{"formula": "nickel rhodium telluride NiRh₂Te₄", "sg": "No. 227", "xc": "r²SCAN", "wavelength (dip in reflectance) [nm]": 520, "reflectance (dip in reflectance) [%]": 48}
{"formula": "ordered TiS₀.₅Se₁.₅", "sg": "No. 10", "xc": "MACE-MPA-0 (machine-learned potential)", "remark": "doubtful: it includes the strain energy of another functional's geometry", "energy relative to the Pmm2 order [meV/atom]": -5.787}
{"formula": "YSb₃Te₆", "sg": "No. 11", "xc": "r2SCAN+rVV10", "shear modulus [GPa]": 12, "Young's modulus [GPa]": 32}
{"formula": "MgB₂C₂", "sg": "No. 58", "xc": "r²SCAN", "longest distance from Mg to its first shell of neighbours [Å]": 2.445}
{"formula": "Ta3SiN", "sg": "Cmcm", "xc": "r2SCAN+rVV10", "work of adhesion to MgO(001) by r2SCAN+rVV10 [J/m²]": 0.66, "energy of the interface with MgO(001) by r2SCAN+rVV10 [J/m²]": 2.48, "wetting ratio with MgO(001) by r2SCAN+rVV10": 0.18}
{"formula": "cobalt silver antimonide Co₂AgSb₄", "sg": "No. 166", "xc": "GGA-PBEsol", "remark": "without LO-TO splitting", "top optical phonon [cm⁻¹]": 210}
{"formula": "platinum nitride PtN₂", "sg": "No. 205", "case": "(001) in-plane biaxial strain of +1.6%, no out-of-plane cell relaxation", "xc": "TASK", "mean electron mass [electron masses]": 0.47}
{"formula": "Ba4AgCuO6", "sg": "Cmcm", "xc": "r²SCAN", "distance to the next valence band [eV]": 0.13}